Computed values

## tetragonal PtCo2V2 (space group P4/mbm)
r²SCAN results
reflectance at 450 nm: 65 %
reflectance at 550 nm: 64 %
reflectance at 633 nm: 61 %
reflectance at 650 nm: 61 %

## tetragonal Mo2Nd2O7 (space group I41/a)
r2SCAN+U results
remark: 4f levels left out
energy above hull (E_hull): 0.0 meV/atom
ρ: 6.76 g/cc
non-4f contribution to the total magnetic moment: 4 μB per formula unit

## monoclinic Fe4ZnF12 (space group C2/m)
r2SCAN+U results
elastic shear modulus: 38.5 GPa
modulus of elasticity in tension: 97.0 GPa
negative ratio of transverse to axial strain: 0.26
ρ: 3.83 g/cc
K: 65.3 GPa
universal anisotropy index (5G_V/GR + KV/KR − 6): 0.74

## orthorhombic NiCuK2O4 (space group Fdd2)
r2SCAN+U results
energy above hull (E_hull): 134 meV/atom
ρ: 2.80 g/cc

## orthorhombic Sn8PtY4 (space group Pmm2)
r²SCAN results
N_4d(EF) of Y in states/(eV·Y atom): 0.45
N_5d(EF) of Pt in states/(eV·Pt atom): 0.21
N_5s(EF) of Sn in states/(eV·Sn atom): 0.036
N_5p(EF) of Sn in states/(eV·Sn atom): 0.26

## monoclinic Ni4TiGe (space group C2/m)
HSE results
computed energy gap: 0.0 eV

## rhombohedral Ru3Nb2Ge2 (space group R3m), (10-11) surface, terminated by Ge over Ru, Nb, Ru, Ge and Ru, from the bulk band edges
r²SCAN results
surface EA: 4.2 eV

## monoclinic Al2Ga5Mg4 (space group P2/m)
r²SCAN results
ε′(633 nm): -36
imaginary relative permittivity (2nk) at 633 nm: 19

## orthorhombic ScCuOS (space group P2221)
r²SCAN results
ΔHf: -2.0 eV/atom

## glassy aluminum calcium oxynitride (Al0.8Ca0.2O1.298N0.068)
r2SCAN+rVV10 results
remark: a learned potential made the glass; this method failed its lab check; its conductivities tend to be low
AF thermal conductivity at 100 K: 0.538 W/m·K
AF thermal conductivity at 150 K: 0.813 W/m·K
AF thermal conductivity at 200 K: 1.01 W/m·K
AF thermal conductivity at 250 K: 1.16 W/m·K
AF thermal conductivity at 400 K: 1.40 W/m·K
AF thermal conductivity at 500 K: 1.47 W/m·K

## rhombohedral HgPbAg2Br6 (space group R3)
r2SCAN+rVV10 shifted to the HSE06 gap results
RI at 589 nm (polarization ⊥ c): 2.41
refractive index along the c axis at 589 nm: 2.38

## orthorhombic HgCd2Mg2Se5 (space group Imm2)
MACE-MPA-0 (machine-learned potential) results
isotropic shear modulus μ (Hill approximation): 14.53 GPa
Young's modulus E in the Hill approximation: 38.90 GPa
Poisson's ratio νH in the Hill approximation: 0.339
vL (polycrystal): 3.467 km/s
polycrystalline transverse sound velocity: 1.712 km/s
Debye temperature from elastic constants: 186.0 K